First-principles data

Calculations on CuInZrSeS2 (space group Cmcm) with r2SCAN + spin-orbit coupling (remark: The undoped crystal's own electrons and holes change the coefficient by 10 μV/K or more up to 10¹⁸ per cm³ at 600 K and up to 10¹⁹ at 900 K, and the second set's often at heavier doping and lower temperature too. Those values hang on the gap, and on giving electrons and holes the same relaxation time. r2SCAN usually makes a gap too narrow) yield a undoped conductivity over relaxation time (a, 300 K) of 2.5e-05 ×10¹⁸ per Ω m s, a undoped conductivity over relaxation time (a, 600 K) of 0.041 ×10¹⁸ per Ω m s, a undoped conductivity over relaxation time (a, 900 K) of 0.61 ×10¹⁸ per Ω m s, a undoped conductivity over relaxation time (b, 300 K) of 1.8e-06 ×10¹⁸ per Ω m s, a undoped conductivity over relaxation time (b, 600 K) of 0.0039 ×10¹⁸ per Ω m s and a undoped conductivity over relaxation time (b, 900 K) of 0.068 ×10¹⁸ per Ω m s.
With r2SCAN+U, we obtain for Ag3Ni2RhO6 (space group C2/m) a plasma frequency of 1.80 eV, a rms Fermi velocity of 2.02 ×10⁵ m/s, a resistivity times mean free path of 32.5 ×10⁻¹⁶ Ω m², a lowest plasma frequency of 1.71 eV, a highest plasma frequency of 1.98 eV and a resistivity times mean free path along best axis of 27.3 ×10⁻¹⁶ Ω m².
With DFT (r2SCAN), we obtain for Mg2MoO4(SeO3) (space group P2_1) a highest phonon frequency of 984 cm-1, a highest longitudinal phonon frequency at gamma of 984 cm-1, a mean phonon frequency of 391 cm-1, a Debye temperature of the mean phonon frequency of 750 K, a widest phonon gap of 110 cm-1 and a zero point energy of 72.7 meV/atom.
With AM05, we obtain for TiTaNb (space group I4mm) a density of states within about 0.2 eV of the Fermi level of 1.785 states/eV per atom and a mean Fermi velocity of 3.251 10⁵ m/s.